DFT results

Within r2SCAN+rVV10, glassy SiBON (24.7 at.% Si, 12.2 at.% B, 54.3 at.% O and 8.8 at.% N) (remark: a learned potential made the glass) is found to have a vibrational entropy at 300 K of 1.56 k_B per atom and a zero-point energy of 114 meV/atom.
B1 rubidium hydride (RbH) was studied in PBEsol (remark: doubtful), where its mean linear thermal expansion coefficient at 300 K equals 37.51 10⁻⁶/K, its mean Grüneisen parameter at 300 K equals 1.127, its heat capacity at constant pressure at 300 K equals 40.60 J/(mol K) and its entropy at 298.15 K equals 62.86 J/(mol K).
ZrVSe4 [P21, monoclinic] was studied in PBEsol+DMFT, where its electronic heat capacity coefficient γ equals 40.668 mJ/(mol K²).
Li2AgSn2 [I41/amd, tetragonal] was studied in r2SCAN, where its energy above hull equals 0.0 meV/atom, its cohesive energy equals 2.83 eV/atom, its states at Fermi level equals 0.22 per eV per atom, its unenhanced Sommerfeld coefficient equals 2.60 mJ/(mol K²), its density equals 5.67 g/cm³ and its formation energy with spin-orbit coupling equals -0.326 eV/atom.
Within PBEsol+DMFT, Ni3S [Cmcm, orthorhombic] (+4.5% biaxial strain in the (001) plane) is found to have an electronic heat capacity coefficient γ of 16.704 mJ/(mol K²).
Zr4GaGeC2 [P-6m2, hexagonal] was studied in r2SCAN, where its energy above hull equals 61 meV/atom, its cohesive energy equals 6.46 eV/atom, its states at Fermi level equals 0.32 per eV per atom, its unenhanced Sommerfeld coefficient equals 6.08 mJ/(mol K²) and its density equals 6.57 g/cm³.
Y5Co2Cu [I4/mcm, tetragonal] was studied in r2SCAN, where its energy above hull equals 54 meV/atom, its cohesive energy equals 4.31 eV/atom, its states at Fermi level equals 0.87 per eV per atom, its unenhanced Sommerfeld coefficient equals 16.48 mJ/(mol K²) and its density equals 5.52 g/cm³.
Within r2SCAN, Y2Co3 [Immm, orthorhombic] is found to have an energy above hull of 0.0 meV/atom, a cohesive energy of 4.61 eV/atom, a states at Fermi level of 0.53 per eV per atom, an unenhanced Sommerfeld coefficient of 6.20 mJ/(mol K²) and a density of 6.58 g/cm³.